First-principles data

| crystal | space group | case | method | result |
|---|---|---|---|---|
| ZrNBr | Pmmn | sheet, 2 layers | DFT (LDA) | cleavage energy 0.23 J/m2 |
| rosiaite-type SrSb2O6 | - | - | a calculation of effective masses (r2SCAN on HSE06's structure, without spin-orbit coupling) | mean hole mass 5.31 mₑ; density-of-states mass of the electrons 0.43 mₑ; electron mass in the lightest direction 0.38 mₑ; electron mass in the heaviest direction 0.57 mₑ; electrons' distance to the next band at their edge 3.08 eV; density-of-states mass of the holes 8.37 mₑ |